First-principles data

hexagonal Ba3As2P (P-62m, #189), at 300 K | r2SCAN+rVV10 | size of cubic forces relative to harmonic forces in per cent for classical thermal motion: 23 | 100 × τ_4ph⁻¹/τ_total⁻¹ for heat-carrying modes: 5 | wave-like tunneling share of κL in percent: 5
AlB2-type ZrB2 (P6/mmm, #191), at 300 K | DFT-r2SCAN | size of cubic forces relative to harmonic forces in per cent for classical thermal motion: 11 | 100 × τ_4ph⁻¹/τ_total⁻¹ for heat-carrying modes: 1 | wave-like tunneling share of κL in percent: 0.00